Calculated properties

When tetragonal Np3UN4 in I4/mmm, no. 139 is calculated with DFT-r2SCAN, the unit cell volume (Z = 2) is 238.1 Å³.
We ran PET-OMAD-S (machine-learned potential) on rock-salt CsCl and found that its volume of the unit cell is 326.9 Å³, its number of formula units Z is 4 and its volume per atom is 40.87 Å³.
We ran DFT-r2SCAN on trigonal Al3Ga3N4P2 in P3m1, no. 156 and found that its cell volume is 162.6 Å³ and its number of atoms in the cell is 12.
We ran r²SCAN+rVV10 on CsAlI4 in I-42m and found that its cell volume is 599.6 Å³ and its number of formula units Z is 2.
We ran DFT-PBEsol on tetragonal GaPd2Y3 in P4/mmm, no. 123 and found that its unit cell volume is 127.3 Å³ and its number of formula units Z is 1.
We ran DFT-r2SCAN on ZrB8 in Cm and found that its conventional cell volume is 1182 Å³ and its number of atoms in the cell is 144.
When trigonal BeLiSi2P in P3m1, no. 156 is calculated with DFT-r2SCAN, the unit cell volume (5 atoms) is 76.40 Å³.
We ran SCAN on rhombohedral NaNCO in R3m, no. 160 and found that its cell volume V (hexagonal axes, 12 atoms) is 162.3 Å³ and its volume per atom is 13.52 Å³.
When rhombohedral In2Pd in R-3m, no. 166 is calculated with DFT-PBEsol, the unit-cell volume (hexagonal axes, 9 atoms) is 182.1 Å³.
When hexagonal KO in P-62m, no. 189 is calculated with PET-OMat-S (machine-learned potential), the unit cell volume (12 atoms) is 226.5 Å³ and the volume per atom is 18.88 Å³.
We ran rVV10 on Pd4Se2Te5S in P1 and found that its unit cell volume is 286.6 Å³ and its number of formula units Z is 1.
When rhombohedral GaNa6Ge2 in R-3m, no. 166 is calculated with r²SCAN+rVV10, the unit cell volume (hexagonal axes, Z = 3) is 670.7 Å³.
When 3R-NbS2 is calculated with r²SCAN+D3(BJ), the cell volume (hexagonal axes) is 174.9 Å³, the number of atoms in the cell is 9 and the volume per atom is 19.44 Å³.
We ran PBE+D3(BJ) on Al4TeSe2S in P3m1 and found that its unit cell volume (8 atoms) is 201.3 Å³.
When monoclinic IrCuCa2O6 in P21/c, no. 14 is calculated with DFT-r2SCAN, the cell volume V is 227.2 Å³ and the number of formula units Z is 2.
When orthorhombic Mg2Ca2SrBa3 in Immm, no. 71 is calculated with PET-MAD-S 1.6 (machine-learned potential), the unit cell volume (16 atoms) is 748.0 Å³.